The S self-interstitial in orthorhombic Hg2 Mg1 S3 (space group Cmc21) (in the growth that favours it most) was studied in r²SCAN+rVV10 with HSE06 band edges (remark: further charges may be stable), where its ΔH_f (E_F = E_VBM + E_g/2) equals 1.08 eV.

Within r²SCAN with HSE06 band edges, N on the O site in orthorhombic strontium tellurate (SrTeO4) (space group Pbcn) (site 8d at 0.19 0.46 0.57, in the growth that favours it most) is found to have a ΔH_f (E_F = E_VBM + E_g/2) of 4.28 eV.